Calculated properties

Formula	Symmetry	Method	Result
ordered Ga₀.₇₅Al₀.₂₅	Imm2, no. 44	r²SCAN	mean Bader charge (Ga) -0.20 e; mean Bader charge (Al) 0.61 e
BaHf(PO₄)₂	C2/m, no. 12	r²SCAN	energy above hull 0.0 meV/atom; cohesive energy 6.26 eV/atom; density 4.70 g/cm³; formation energy with spin-orbit coupling -3.102 eV/atom